Calculated properties

Crystal, Space group, Theory, Result
O2Ra2Rb2S, "C2/m, no. 12", vdW-DF2, volume of the unit cell (14 atoms) 483.3 Å³; volume per atom 34.52 Å³
AuLiSe2, "C2/m, no. 12", r2SCAN+rVV10, volume of the unit cell 173.3 Å³; number of atoms in the cell 8
NbP2S8, "P-4n2, no. 118", DFT-HSE06, volume of the unit cell (Z = 4) 1155 Å³
GaZr3, "Pm-3m, no. 221", DFT-HSE06, volume of the unit cell 81.91 Å³; number of atoms in the cell 4